Al2SrS4 (#66); DFT-r2SCAN; heat capacity at constant volume (50 K) 36.4 J/(mol K); heat capacity at constant volume (100 K) 81.2 J/(mol K); heat capacity at constant volume (200 K) 130.2 J/(mol K); heat capacity at constant volume (298 K) 150.5 J/(mol K); heat capacity at constant volume (600 K) 168.0 J/(mol K); heat capacity at constant volume (1000 K) 172.2 J/(mol K)
AlPdV6 (#200); DFT-r2SCAN; distance to the convex hull 64 meV/atom; E_coh 4.64 eV/atom; total DOS at the Fermi energy 1.02 per eV per atom; Sommerfeld parameter γ from the bare DOS at E_F 19.28 mJ/(mol K²); density ρ 6.60 g/cm^3
Cd3Sc (#194); DFT-r2SCAN; distance to the convex hull 0.0 meV/atom; E_coh 2.05 eV/atom; total DOS at the Fermi energy 0.56 per eV per atom; Sommerfeld parameter γ from the bare DOS at E_F 5.32 mJ/(mol K²); density ρ 7.52 g/cm^3
Cu3AgBi2O8 (P-1); PBEsol+DMFT; electronic heat capacity coefficient 38.70 mJ/(mol K²)
Co3LaP2 (#12); DFT-r2SCAN; distance to the convex hull 88 meV/atom; E_coh 4.90 eV/atom; total DOS at the Fermi energy 0.44 per eV per atom; Sommerfeld parameter γ from the bare DOS at E_F 6.30 mJ/(mol K²); density ρ 7.24 g/cm^3
WCrZr10 (#2), -1.6% equibiaxial strain in (001); PBEsol+DMFT; electronic heat capacity coefficient 43.73 mJ/(mol K²)
BiSnMg4 (#12); DFT-r2SCAN; distance to the convex hull 89 meV/atom; E_coh 2.24 eV/atom; total DOS at the Fermi energy 0.37 per eV per atom; Sommerfeld parameter γ from the bare DOS at E_F 5.22 mJ/(mol K²); density ρ 4.30 g/cm^3; formation enthalpy with spin-orbit coupling -0.160 eV/atom
Al2MnSe2S2 (#5); DFT-r2SCAN; vibrational entropy S_vib at T = 50 K 22.4 J/(mol K); vibrational entropy S_vib at T = 100 K 66.5 J/(mol K); vibrational entropy S_vib at T = 200 K 144.2 J/(mol K); vibrational entropy S_vib at T = 298 K 202.3 J/(mol K); vibrational entropy S_vib at T = 600 K 316.4 J/(mol K); vibrational entropy S_vib at T = 1000 K 403.9 J/(mol K)
Mg2Ge3O8 (#12); r²SCAN, harmonic, at constant volume; harmonic heat capacity at 298 K by r2SCAN 228 J/(mol K)
AgPdHfMg (#216); DFT-r2SCAN; distance to the convex hull 81 meV/atom; E_coh 4.13 eV/atom; total DOS at the Fermi energy 0.57 per eV per atom; Sommerfeld parameter γ from the bare DOS at E_F 5.40 mJ/(mol K²); density ρ 9.75 g/cm^3; formation enthalpy with spin-orbit coupling -0.367 eV/atom
Bi2Au2EuCa (#156); r²SCAN+rVV10; distance to the convex hull 20 meV/atom; E_coh 3.68 eV/atom; total DOS at the Fermi energy 0.07 per eV per atom; Sommerfeld parameter γ from the bare DOS at E_F 1.02 mJ/(mol K²); density ρ 10.57 g/cm^3; formation enthalpy with spin-orbit coupling -0.768 eV/atom
NbRhBa2O6 (#194); DFT-r2SCAN; heat capacity at constant volume (50 K) 40 J/(mol K); heat capacity at constant volume (100 K) 94 J/(mol K); heat capacity at constant volume (200 K) 164 J/(mol K); heat capacity at constant volume (298 K) 199 J/(mol K); heat capacity at constant volume (600 K) 234 J/(mol K); heat capacity at constant volume (1000 K) 244 J/(mol K)
Cu2LuO4 (#88); PBEsol+DMFT; electronic heat capacity coefficient 21.511 mJ/(mol K²)
BiNi2Y5 (#140); DFT-r2SCAN; distance to the convex hull 24 meV/atom; E_coh 4.50 eV/atom; total DOS at the Fermi energy 0.85 per eV per atom; Sommerfeld parameter γ from the bare DOS at E_F 16.08 mJ/(mol K²); density ρ 6.39 g/cm^3; formation enthalpy with spin-orbit coupling -0.467 eV/atom
Y8As3PSe3 (#166); r²SCAN+rVV10; distance to the convex hull 39 meV/atom; E_coh 5.54 eV/atom; total DOS at the Fermi energy 0.45 per eV per atom; Sommerfeld parameter γ from the bare DOS at E_F 16.1 mJ/(mol K²); density ρ 5.31 g/cm^3
PdKRbP2 (#63); a learned potential, harmonic, on a structure that the potential relaxed and DFT didn't; upper-to-lower edge frequency ratio of the lowest phonon band gap (machine-learning potential, 1 if no gap) 1.31; zero-point energy from a machine-learned potential 30.1 meV/atom; MLIP vibrational entropy S_vib at 298 K 190.0 J/(mol K)